DFT results

Hf4AlC2 [Cmcm]
functional: DFT (r2SCAN)
volume of the conventional unit cell: 446.6 Å³
number of atoms in the cell: 28

Tm2H2BrCl3 [P3m1]
functional: r²SCAN+rVV10
volume of the conventional unit cell (Z = 1): 153.6 Å³
volume per atom: 19.20 Å³

ScTa3Nb4 [P4/mmm]
functional: DFT (r2SCAN)
volume of the conventional unit cell (8 atoms): 148.2 Å³

tetragonal AuAgYMg [I4/mmm]
functional: PET-OMAD-S (machine-learned potential)
volume of the conventional unit cell (16 atoms): 321.3 Å³
volume per atom: 20.08 Å³